Simulation summary

Within r²SCAN+rVV10, triclinic Am1 I2 Se2 in P1̄, #2 is found to have a cell volume (10 atoms) of 350.3 Å³. Within MACE-MPA-0 (machine-learned potential), trigonal O6 Te1 W1 in P3, #143 is found to have a cell volume (Z = 3) of 305.5 Å³.